With DFT (r2SCAN), we obtain for Na3HI2 [C2/c] a r2SCAN electronic dielectric constant of 3.11.
With DFT (r2SCAN), we obtain for ε-oxovanadium(V) phosphate [Cc] a r2SCAN electronic dielectric constant of 4.25.
Calculations on rhombohedral RbTe2O6 [R-3m] with DFT (r2SCAN) yield a r2SCAN electronic dielectric constant of 5.48.
With DFT (r2SCAN), we obtain for rhombohedral HgGa4Sb4Te [R3m] a r2SCAN electronic dielectric constant of 15.82.
With DFT (r2SCAN), we obtain for rhombohedral aluminum trifluoride a r2SCAN electronic dielectric constant of 1.93.
Calculations on monoclinic SrCa2AlN3 [P2_1/c] with DFT (r2SCAN) yield a r2SCAN electronic dielectric constant of 5.38.
With DFT (r2SCAN), we obtain for orthorhombic ScMoB4 [Pbam] a r2SCAN electronic dielectric constant of 35.76.
Calculations on orthorhombic ScB3O6 [Ibam] with DFT (r2SCAN) yield a r2SCAN electronic dielectric constant of 3.41.